* Ba3(PO4)2 (R-3m), Cl on O's site, site 6c at 0 0 0.33: r²SCAN with HSE06 band edges (remark: further charges may be stable) emission width at 300 K (hole capture at charge -1) 0.92 eV
* As1 Ge1 Se1 (Pnna), F at the Se position (FSe): r²SCAN+rVV10 with HSE06 band edges zero phonon line (hole capture at charge 0) 1.16 eV, relaxation energy (hole capture at charge 0) 0.62 eV, mean phonon energy (hole capture at charge 0) 13 meV, lower bound on the Huang Rhys factor (hole capture at charge 0) 49.4, classical barrier to nonradiative capture (hole capture at charge 0) 0.12 eV, emission peak if radiative (hole capture at charge 0) 0.54 eV
* Mg1 O6 Pt1 Te1 (P3̄1c), evaluated at temperature T = 300 K: DFT (r2SCAN) frequency below which heat is carried (50%) 94 cm-1, frequency below which heat is carried (90%) 170 cm-1
* D019 ZrNi₃ (P6₃/mmc), Niᵢ diffusion, path: the easiest that leads in all three directions: r²SCAN on a learned potential's paths migration barrier in all three directions 0.39 eV
* Mg2 Pb2 S1 Se3 (P4mm): DFT (PBEsol) (remark: without LO-TO splitting) highest zone-center phonon frequency 269 cm⁻¹
* amorphous Al₀.₇₁Si₀.₂₉O₀.₇₇₂N₀.₅₈₂: r²SCAN with HSE06's shift (remark: a learned potential made the glass) calculated Tauc gap 4.686 eV, refractive index at 633 nm 1.841
* Hf1 Na2 Se4 Sn1 (P2/m): r²SCAN+rVV10 mean Bader basin volume (Na) 9.6 Å³, mean Bader basin volume (Hf) 13.9 Å³, mean Bader basin volume (Sn) 21.9 Å³, mean Bader basin volume (Se) 35.0 Å³
* Cd1 Cu2 Ge1 Te4 (I4̄2m), uniaxially strained by -0.8% along [001]: DFT (PBEsol) lowest optical phonon at the zone centre (negative if imaginary) 40.82 cm⁻¹
* Fe4 O9 Ti2 (P1̄): hybrid DFT (HSE06) calculated least direct gap 1.52 eV
* P1 S4 Y1 (I4₁/acd), S vacancy defect (VS), 32g site at (0.09, 0.11, 0.0): r²SCAN with HSE06 band edges (remark: further charges may be stable) emission width at 300 K (electron capture at charge +1) 0.57 eV
* Al2 Cr1 Cu1 Ir2 Ti2 (P4̄m2): DFT (r2SCAN) volume 14.0 Å³ per atom
* Sb2 Se2 Te1 (R3̄m): GW (G₀W₀@r²SCAN) calculated band gap 0.70 eV
* MnO₂ (100) (P4₂/mnm)/BaSnF₆ (112̄0) (R3̄) junction: r²SCAN+rVV10 with HSE06 band edges valence offset (film less substrate) 3.42 eV, conduction offset (film less substrate) -2.56 eV
* RbLiPtCl6 (P312): r²SCAN+rVV10 nearest neighbours (Pt–Cl) 2.33 Å, nearest neighbours (Li–Cl) 2.52 Å, nearest neighbours (Rb–Cl) 3.23 Å
* IrNi on a ZrO₂ substrate: DFT (r2SCAN) (remark: a learned potential made the glass) work function of the parted electrode 4.716 eV, unrelaxed work of separation 2.141 J/m²
* V5CAs3 (P63/mcm): DFT (r2SCAN) electrons per atom (filled shells, V 3d) 4.1, band centre from the Fermi level (filled shells, V 3d) -2.46 eV, electrons per atom (filled shells, C 2p) 3.3, band centre from the Fermi level (filled shells, C 2p) -4.64 eV, electrons per atom (filled shells, As 4s) 1.5, band centre from the Fermi level (filled shells, As 4s) -12.74 eV
* RbYS2 (R-3m), Rb vacancy: r²SCAN+rVV10 with HSE06 band edges zero phonon line (electron capture at charge 0) 2.85 eV, relaxation energy (electron capture at charge 0) 0.50 eV, mean phonon energy (electron capture at charge 0) 26 meV, lower bound on the Huang Rhys factor (electron capture at charge 0) 19.1, classical barrier to nonradiative capture (electron capture at charge 0) 2.75 eV, emission peak if radiative (electron capture at charge 0) 2.35 eV
* Cd1 F6 Mg1 Na2 (P2₁/c): r²SCAN shifted to the HSE06 gap refractive index at long wavelengths 1.42, electronic permittivity 2.01, refractive index at 589 nm 1.42, birefringence at long wavelengths 0.002, birefringence at 589 nm 0.003, Abbe number 89
* Ru3Ga2Ge (Cmmm): DFT (r2SCAN) elastic constant (C11) 350 GPa, elastic constant (C12) 171 GPa, elastic constant (C13) 161 GPa, elastic constant (C22) 350 GPa, elastic constant (C23) 160 GPa, elastic constant (C33) 365 GPa
* Sc3CuGa5 (P-62m): DFT (r2SCAN) field gradient Vzz (Sc) -2.27 ×10²¹ V/m², field gradient's asymmetry (Sc) 0.35, quadrupole coupling size (Sc) 12.1 MHz, highest NQR line (Sc) 2.55 MHz, field gradient Vzz (Cu) -0.08 ×10²¹ V/m², field gradient's asymmetry (Cu) 0.00
* Ba2HfTe2S2 (I4/mmm): r²SCAN+rVV10 and r²SCAN mean longitudinal polar phonon 26 meV
* Br6 Li2 Sn1 Sr1 (C2/c): r²SCAN+rVV10 electrons per atom (filled shells, Sn 5s) 1.9, band centre from the valence band top (filled shells, Sn 5s) -4.73 eV, electrons per atom (filled shells, Sn 5p) 1.4, electrons per atom (filled shells, Br 4p) 5.6, band centre from the valence band top (filled shells, Br 4p) -2.11 eV
* zinc-blende Si₀.₅Ge₀.₅, Ga-H pair (Ga_Si–Hᵢ), ordered alloy: DFT (r2SCAN) transition level above valence band (0/-2) 0.83 eV
* Br4 Cd1 Cu1 (P2₁/c): r²SCAN+rVV10 energy above hull 29 meV/atom, cohesive energy 2.60 eV/atom, density 5.18 g/cm³
* Cl8 Mg1 Sn3 (C222): r²SCAN+rVV10 mean Bader charge (Mg) 1.74 e, mean Bader charge (Sn) 1.35 e, mean Bader charge (Cl) -0.72 e
* C₁₆H₁₂Cl₂CoN₈ (P1̄): r²SCAN+rVV10 and HSE06 strongest infrared line 2246 cm-1, strongest infrared line's intensity 6177 km/mol, total infrared intensity 9449 km/mol, highest polar longitudinal frequency 3198 cm-1
* As1 Mg2 N3 (Cmc2₁), N-on-As antisite (NAs): r²SCAN with HSE06 band edges unpaired electrons (charge +4) 0.00, unpaired electrons (charge +3) 1, unpaired electrons (charge +2) 0.00, unpaired electrons (charge +1) 1, unpaired electrons (charge 0) 0.00, unpaired electrons (charge -1) 1
* Bi3 Mn2 (R3̄c): DFT (r2SCAN) resistivity times mean free path along worst axis 20.2 ×10⁻¹⁶ Ω m², spin polarisation of current 29 %
* Bi2 Hf1 Mg1 O6 (R3): SevenNet-0 (machine-learned potential) formation energy -2.24 eV per atom
* Li4Ca3Ge2N6 (C2/m): DFT (r2SCAN) electron mass (along b) 0.36 m_e, electron mass (at 5° from the normal to the ab plane) 1.2 m_e, electron mass (at 5° from a) 5.0 m_e
* Ca5Mo2N7 (P-1): DFT (r2SCAN) shear modulus 41.8 GPa, Young's modulus 108 GPa, Poisson ratio 0.29, density 3.71 g/cm³, hydrostatic bulk modulus 82.4 GPa, universal anisotropy index 0.49
* Al1 Ca2 Ga1 O5 (Ima2), p-type conduction: HSE06 with spin–orbit coupling Seebeck coefficient at 600 K (doping 1e+18 per cm³) 650 μV/K, Seebeck coefficient at 600 K (doping 1e+19 per cm³) 451 μV/K, Seebeck coefficient at 600 K (doping 1e+20 per cm³) 254 μV/K, Seebeck coefficient at 600 K (doping 1e+21 per cm³) 76 μV/K